First-principles data

[r²SCAN] Y2AuSn (Amm2): conventional cell volume (Z = 2) = 208.3 Å³, volume per atom = 26.04 Å³
[r²SCAN] YbCuGe (P6_3/mmc): conventional cell volume (Z = 2) = 114.7 Å³
[r²SCAN] MoB (I41/amd): conventional cell volume = 164.9 Å³, number of atoms in the cell = 16
[GGA-PBEsol] TiNb2Ga3 (P2/m): conventional cell volume (Z = 1) = 94.02 Å³